{"formula": "NaH5P2O6", "sg": "Cc", "xc": "DFT-r2SCAN", "E above hull [meV/atom]": 7, "atomisation energy per atom [eV/atom]": 4.17, "calculated density [g/cm3]": 2.16}
{"formula": "Na2Ga2GeS6", "sg": "Fdd2", "experiment": "density = 2.918 g/cm³ (orthorhombic, calculated from X-ray cell)", "xc": "DFT-r2SCAN", "E above hull [meV/atom]": 0.0, "atomisation energy per atom [eV/atom]": 3.64, "calculated density [g/cm3]": 2.86}
{"formula": "In5Br3Cl2", "sg": "C2/m", "xc": "r²SCAN+rVV10", "E above hull [meV/atom]": 56, "atomisation energy per atom [eV/atom]": 2.82, "calculated density [g/cm3]": 5.07}
{"formula": "PuCr2Na3S6", "sg": "C2/m", "xc": "DFT-r2SCAN", "E above hull [meV/atom]": 44, "atomisation energy per atom [eV/atom]": 4.05, "calculated density [g/cm3]": 4.27, "E_form (SOC) [eV/atom]": -1.442}
{"formula": "LaGeTeO6", "sg": "P312", "xc": "DFT-r2SCAN", "E above hull [meV/atom]": 137, "atomisation energy per atom [eV/atom]": 5.03, "calculated density [g/cm3]": 5.85, "E_form (SOC) [eV/atom]": -2.011}
{"formula": "RbCs2IF6", "sg": "P-1", "xc": "DFT-r2SCAN", "E above hull [meV/atom]": 44, "atomisation energy per atom [eV/atom]": 3.22, "calculated density [g/cm3]": 4.25, "E_form (SOC) [eV/atom]": -2.350}
{"formula": "KNaZnO2", "sg": "C2/c", "xc": "DFT-r2SCAN", "E above hull [meV/atom]": 0.0, "atomisation energy per atom [eV/atom]": 3.34, "calculated density [g/cm3]": 3.55}
{"formula": "CsInBiH", "sg": "P3m1", "xc": "r²SCAN+rVV10", "E above hull [meV/atom]": 0.0, "atomisation energy per atom [eV/atom]": 2.44, "calculated density [g/cm3]": 5.84, "E_form (SOC) [eV/atom]": -0.354}
{"formula": "LiKSO4", "sg": "Pna2_1", "experiment": "LiKSO4 (P63): density = 2.393 g/cm³", "xc": "DFT-r2SCAN", "E above hull [meV/atom]": 0.0, "atomisation energy per atom [eV/atom]": 4.44, "calculated density [g/cm3]": 2.42}
{"formula": "ScCuS2", "sg": "P3m1", "xc": "DFT-r2SCAN", "E above hull [meV/atom]": 0.0, "atomisation energy per atom [eV/atom]": 4.95, "calculated density [g/cm3]": 3.96}
{"formula": "Li6NiF8", "sg": "Fm-3m", "xc": "r²SCAN+U", "E above hull [meV/atom]": 30, "calculated density [g/cm3]": 3.12}
{"formula": "Sr2CaBr6", "sg": "P42/mnm", "xc": "r²SCAN+rVV10", "E above hull [meV/atom]": 46, "atomisation energy per atom [eV/atom]": 4.00, "calculated density [g/cm3]": 3.50}
{"formula": "FrMgAlF6", "sg": "Imma", "xc": "DFT-r2SCAN", "E above hull [meV/atom]": 0.0, "calculated density [g/cm3]": 5.00, "E_form (SOC) [eV/atom]": -3.739}
{"formula": "PbIBr2", "sg": "C2/m", "xc": "r²SCAN+rVV10", "E above hull [meV/atom]": 49, "atomisation energy per atom [eV/atom]": 2.62, "calculated density [g/cm3]": 5.13, "E_form (SOC) [eV/atom]": -0.670}
{"formula": "Al2Au2SeS3", "sg": "C2", "xc": "DFT-r2SCAN", "E above hull [meV/atom]": 116, "atomisation energy per atom [eV/atom]": 3.88, "calculated density [g/cm3]": 5.91, "E_form (SOC) [eV/atom]": -0.686}
{"formula": "Sc4Y2C3S3", "sg": "C2/c", "xc": "DFT-r2SCAN", "E above hull [meV/atom]": 47, "atomisation energy per atom [eV/atom]": 6.17, "calculated density [g/cm3]": 4.07}
{"formula": "C13H8BrNO3S", "sg": "P-1", "xc": "r²SCAN+rVV10", "E above hull [meV/atom]": 414, "atomisation energy per atom [eV/atom]": 5.10, "calculated density [g/cm3]": 1.87}
{"formula": "IrAsTe", "sg": "P2_13", "experiment": "IrAsTe (pyrite-type derivative): density = 11.19 g/cm³ (298 K, X-ray density)", "xc": "DFT-r2SCAN", "E above hull [meV/atom]": 0.0, "atomisation energy per atom [eV/atom]": 4.59, "calculated density [g/cm3]": 10.98, "E_form (SOC) [eV/atom]": -0.486}
{"formula": "rock-salt RaS", "experiment": "density = 6.03 g/cm³", "xc": "r²SCAN+rVV10", "E above hull [meV/atom]": 0.0, "atomisation energy per atom [eV/atom]": 4.66, "calculated density [g/cm3]": 6.00, "E_form (SOC) [eV/atom]": -2.288}
{"formula": "Ti2OF5", "sg": "P3221", "xc": "r²SCAN+U", "E above hull [meV/atom]": 21, "calculated density [g/cm3]": 3.05}
{"formula": "C11H8ClN3O", "sg": "P-1", "xc": "r²SCAN+rVV10", "E above hull [meV/atom]": 284, "atomisation energy per atom [eV/atom]": 5.17, "calculated density [g/cm3]": 1.62}
{"formula": "BaSnTeO6", "sg": "P-31c", "xc": "DFT-r2SCAN", "E above hull [meV/atom]": 0.0, "atomisation energy per atom [eV/atom]": 4.69, "calculated density [g/cm3]": 5.56, "E_form (SOC) [eV/atom]": -1.945}
{"formula": "PrCe3Rb4S8", "sg": "R-3m", "xc": "r²SCAN+rVV10", "E above hull [meV/atom]": 0.0, "calculated density [g/cm3]": 4.06, "net moment μ_net not counting the praseodymium 4f electrons [μB per formula unit]": 1}
{"formula": "WSCl4", "sg": "P-1", "experiment": "density = 3.76 g/cm³ (single crystal, X-ray density, X-ray diffraction)", "xc": "r²SCAN+U+rVV10", "E above hull [meV/atom]": 42, "calculated density [g/cm3]": 3.86}